Task: estimate the r²SCAN result for SnHfO4 (P2/c).
Answer: volume of the conventional unit cell (Z = 2) 145.0 Å³

Q: What does r²SCAN give for Mn2LaGe2 (I4/mmm)?
A: The volume of the conventional unit cell (10 atoms) is 197.3 Å³ and the volume per atom is 19.73 Å³.